{"formula": "Cu5Ge", "sg": "C2/m", "case": "neutral Cu vacancy (site 1 of 3), 36-atom cell, Cu-rich", "xc": "r2SCAN+D3(BJ)-ATM", "remark": "doubtful: it includes the strain energy of another functional's geometry", "defect formation energy [eV]": 0.97}
{"formula": "Hf2AlSi3", "sg": "Amm2, no. 38", "xc": "r2SCAN", "unscreened plasma energy of free electrons [eV]": 3.74, "least unscreened plasma energy over polarisations [eV]": 2.81, "lowest plasmon [eV]": 18.49, "sunlight absorbed by an opaque piece [%]": 46, "daylight through a 10 nm film [%]": 21, "width of hyperbolic range [eV]": 0.00}
{"formula": "Pd6CuGa5", "sg": "P2/m", "xc": "r2SCAN", "unscreened plasma energy of free electrons [eV]": 7.06, "least unscreened plasma energy over polarisations [eV]": 6.90, "lowest plasmon [eV]": 13.41, "plasmonic quality −ε1/ε2 at 633 nm": 1.1, "sunlight absorbed by an opaque piece [%]": 29, "daylight through a 10 nm film [%]": 51}
{"formula": "Na6CdGe2", "sg": "C2/m, no. 12", "case": "(010) face, 5.2 Å thick layer", "xc": "HSE12s", "work function [eV]": 2.37}
{"formula": "LaNbB4", "sg": "P6/mmm, no. 191", "xc": "r2SCAN", "reflectance (450 nm) [%]": 57, "reflectance (550 nm) [%]": 53, "reflectance (633 nm) [%]": 55, "reflectance (650 nm) [%]": 55}
{"formula": "wurtzite BeSe", "xc": "r2SCAN", "energy above hull [meV/atom]": 7, "cohesive energy [eV/atom]": 4.09, "density [g/cm³]": 4.24, "measured": "BeSe (F-43m): cohesive energy 725 kJ/mol, or 3.76 eV per atom (heats of formation); BeSe (sphalerite, F-43m): density 4.315 g/cm³"}
{"formula": "Tl2PbMgBr6", "sg": "P2_1/c, no. 14", "xc": "r2SCAN+rVV10", "energy above hull [meV/atom]": 36, "cohesive energy [eV/atom]": 3.04, "density [g/cm³]": 5.87, "formation energy with spin-orbit coupling [eV/atom]": -1.127}
{"formula": "Ba2Ni", "sg": "P6_3mc, no. 186", "xc": "r2SCAN+rVV10", "plasma frequency [eV]": 2.28, "rms Fermi velocity [×10⁵ m/s]": 4.33, "resistivity times mean free path [×10⁻¹⁶ Ω m²]": 41.3, "lowest plasma frequency [eV]": 2.24, "highest plasma frequency [eV]": 2.35, "resistivity times mean free path along best axis [×10⁻¹⁶ Ω m²]": 38.7}
{"formula": "La2RuCu3Ge4", "sg": "P-4m2, no. 115", "xc": "r2SCAN", "mean Bader charge (La) [e]": 1.54, "mean Bader charge (Ru) [e]": -0.60, "mean Bader charge (Cu) [e]": -0.27, "mean Bader charge (Ge) [e]": -0.42}
{"formula": "Li6Te2S", "sg": "I4/mmm, no. 139", "xc": "r2SCAN", "energy above hull [meV/atom]": 39, "cohesive energy [eV/atom]": 3.15, "density [g/cm³]": 2.99, "formation energy with spin-orbit coupling [eV/atom]": -1.257}
{"formula": "HfTiIr2As2", "sg": "Pm", "xc": "r2SCAN", "energy above hull [meV/atom]": 9, "cohesive energy [eV/atom]": 6.15, "density [g/cm³]": 11.69, "formation energy with spin-orbit coupling [eV/atom]": -0.967}
{"formula": "CaLa8Rh4", "sg": "C2/m", "xc": "r2SCAN", "bulk modulus [GPa]": 32}